PBEsol run on HfP3Y2 (I4/mmm) finished: cell volume (12 atoms) = 242.5 Å³
r²SCAN run on Ba4Nb13O22Rb (I4mm) finished: unit cell volume (80 atoms) = 1099 Å³, volume per atom = 13.74 Å³
HSE06 run on BNbO4 (F-43m) finished: volume of the conventional unit cell (Z = 4) = 433.4 Å³
rev-vdW-DF2 run on antimony sulfide bromide (Pnma) finished: volume of the unit cell = 321.1 Å³, number of formula units Z = 4
r2SCAN+rVV10 run on AuCaLaSe3 (P21/m) finished: unit-cell volume (Z = 2) = 314.3 Å³
optB88-vdW run on CrIr3 (Pm-3m) finished: cell volume (4 atoms) = 55.78 Å³
PBEsol run on Ti2TaNbO8 (Immm) (remark: doubtful) finished: cell volume V = 265.0 Å³, number of formula units Z = 2, volume per atom = 11.04 Å³
PBE run on AlB2-type TiB2 (P6/mmm) finished: cell volume V (3 atoms) = 25.70 Å³
SevenNet-0 (machine-learned potential) run on ordered Hf0.5Zr0.5O2 (P-4m2) finished: cell volume = 68.97 Å³, number of atoms in the cell = 6, volume per atom = 11.49 Å³
PBEsol run on α-chromium metal finished: volume of the unit cell (2 atoms) = 22.24 Å³
PBEsol run on calcium titanium oxide (I4/m) finished: cell volume V (40 atoms) = 563.0 Å³
r2SCAN+rVV10 run on AgCsSe3Ti (Cmcm) finished: unit cell volume = 630.5 Å³, number of formula units Z = 4
HISS run on TiSi (P63/mmc) finished: volume of the unit cell (4 atoms) = 57.87 Å³
r²SCAN run on Zr6NiSe2 (P-62m) finished: volume of the conventional unit cell = 175.0 Å³, number of formula units Z = 1, volume per atom = 19.45 Å³
PBEsol run on GaTi (R-3m) finished: unit cell volume (hexagonal axes) = 92.16 Å³, number of atoms in the cell = 6, volume per atom = 15.36 Å³
r2SCAN+D3(BJ) run on tin(IV) sulfide (I-42d) finished: unit cell volume = 325.1 Å³, number of atoms in the cell = 12